At the r²SCAN+U level, MgCoSiO4 in Pnma shows an entropy of lattice vibrations at 50 K of 2.8 J/(mol K), an entropy of lattice vibrations at 100 K of 18.9 J/(mol K), an entropy of lattice vibrations at 200 K of 63.7 J/(mol K), an entropy of lattice vibrations at 298 K of 105.7 J/(mol K), an entropy of lattice vibrations at 600 K of 203.7 J/(mol K) and an entropy of lattice vibrations at 1000 K of 287.0 J/(mol K).
At the r²SCAN level, KRuO4 in I41/a shows an entropy of lattice vibrations at 50 K of 23.4 J/(mol K), an entropy of lattice vibrations at 100 K of 63.0 J/(mol K), an entropy of lattice vibrations at 200 K of 124.8 J/(mol K), an entropy of lattice vibrations at 298 K of 168.6 J/(mol K), an entropy of lattice vibrations at 600 K of 258.6 J/(mol K) and an entropy of lattice vibrations at 1000 K of 331.2 J/(mol K).
At the r²SCAN+rVV10 level, rhombohedral CaSn(H2PO2)6 in R-3 shows an entropy of lattice vibrations at 50 K of 61 J/(mol K), an entropy of lattice vibrations at 100 K of 166 J/(mol K), an entropy of lattice vibrations at 200 K of 352 J/(mol K), an entropy of lattice vibrations at 298 K of 496 J/(mol K), an entropy of lattice vibrations at 600 K of 845 J/(mol K) and an entropy of lattice vibrations at 1000 K of 1168 J/(mol K).
According to r²SCAN, tetragonal PrBi2O4Br in P4/mmm has an entropy of lattice vibrations at 50 K of 31.2 J/(mol K), an entropy of lattice vibrations at 100 K of 83.2 J/(mol K), an entropy of lattice vibrations at 200 K of 169.6 J/(mol K), an entropy of lattice vibrations at 298 K of 234.4 J/(mol K), an entropy of lattice vibrations at 600 K of 363.2 J/(mol K) and an entropy of lattice vibrations at 1000 K of 462.4 J/(mol K).
At the r²SCAN+rVV10 level, CdTe in P6422 shows an entropy of lattice vibrations at 50 K of 22.4 J/(mol K), an entropy of lattice vibrations at 100 K of 47.0 J/(mol K), an entropy of lattice vibrations at 200 K of 78.2 J/(mol K), an entropy of lattice vibrations at 298 K of 97.4 J/(mol K), an entropy of lattice vibrations at 600 K of 132.0 J/(mol K) and an entropy of lattice vibrations at 1000 K of 157.4 J/(mol K). In experiments on CdTe (F-43m), the standard entropy is 100.4 J/(mol K) (298 K).
According to r²SCAN, fluorite-type cobalt disilicide (CoSi2) has an entropy of lattice vibrations at 50 K of 1.8 J/(mol K), an entropy of lattice vibrations at 100 K of 10.5 J/(mol K), an entropy of lattice vibrations at 200 K of 36.9 J/(mol K), an entropy of lattice vibrations at 298 K of 60.0 J/(mol K), an entropy of lattice vibrations at 600 K of 107.7 J/(mol K) and an entropy of lattice vibrations at 1000 K of 144.9 J/(mol K). In the lab, it shows a standard entropy of 15.3 cal/(mol K) (CaF2 type, 298 K).
According to r²SCAN+U, delafossite CuCoO2 has an entropy of lattice vibrations at 50 K of 4.0 J/(mol K), an entropy of lattice vibrations at 100 K of 16.0 J/(mol K), an entropy of lattice vibrations at 200 K of 42.0 J/(mol K), an entropy of lattice vibrations at 298 K of 66.4 J/(mol K), an entropy of lattice vibrations at 600 K of 123.6 J/(mol K) and an entropy of lattice vibrations at 1000 K of 171.6 J/(mol K).
At the r²SCAN level, BiO2 in C2/c shows an entropy of lattice vibrations at 50 K of 0.32 k_B per atom, an entropy of lattice vibrations at 100 K of 0.94 k_B per atom, an entropy of lattice vibrations at 200 K of 2.07 k_B per atom, an entropy of lattice vibrations at 298 K of 2.97 k_B per atom, an entropy of lattice vibrations at 600 K of 4.83 k_B per atom and an entropy of lattice vibrations at 1000 K of 6.31 k_B per atom.